NaSb3O4Br2 [Amm2, #38]
functional: r²SCAN
mean electron effective mass: 0.60 m_e

Fe-Al compound Fe4Al3 [I4/mmm, #139], +3% uniaxial strain along [001]
functional: HSE06
density of states within about 0.2 eV of the Fermi level: 0.265 states/eV per atom
spin polarisation near the Fermi level: -19.15 %
largest spin moment on one atom: 3.025 μB
energy relative to the unstrained cell: 4.257 meV/atom
uniaxial stress, positive in tension: 3.239 GPa

Li4TeO5 [P-1]
functional: r²SCAN
hole mass (at 13° from [110]): 2.2 m_e
hole mass (at 5° from [101]): 4.2 m_e
hole mass (at 29° from [011]): 10 m_e

LaCuPO [P4/nmm]
functional: r²SCAN
states at the Fermi level: 0.36 per eV per atom

magnesium hydrogen selenite (Mg(HSeO3)2) [P21/c, #14]
functional: r²SCAN
energy above hull: 0.0 meV/atom
cohesive energy: 3.91 eV/atom
density: 3.51 g/cm³

Fe-Ir compound FeIr5 [Cmmm, #65], +2.4% uniaxial strain along [100], other dimensions held
functional: PET-OMat-S (machine-learned potential)
highest zone-centre vibration of the computed cell: 199.4 cm⁻¹
energy relative to the unstrained cell: 9.839 meV/atom
uniaxial stress, positive in tension: 9.472 GPa

amorphous As20Ge15Se45Te20
functional: r²SCAN+rVV10
remark: a learned potential made the glass; its conductivities tend to be high
Cahill-Pohl minimum thermal conductivity at 300 K: 0.25 W/(m K)
Cahill-Pohl minimum thermal conductivity at high temperature: 0.25 W/(m K)
longitudinal speed of sound: 2.13 km/s
transverse speed of sound: 1.15 km/s

Ca10V6O25 [P-6]
functional: HSE06
lattice thermal conductivity in its best direction at 300 K by the Boltzmann equation in HSE06: 1.32 W/(m K)

ordered Mg0.4Cd0.2Zn0.4Te [Imm2, #44]
functional: PBEsol
static dielectric constant: 10.1

AgP15 (silver phosphide) [P-1, #2], (1-11) slab, top layer 3 P, then 3 P and 3 P
functional: r²SCAN+rVV10
tensile surface stress averaged over directions: 0.0 N/m

D019 lanthanum trialuminide, (10-11) slab, top layer 2 Al, then La
functional: r²SCAN
work function: 3.86 eV

SnVO4 (tin vanadium oxide) [P-1, #2]
functional: r²SCAN+U
volume: 10.8 Å³/atom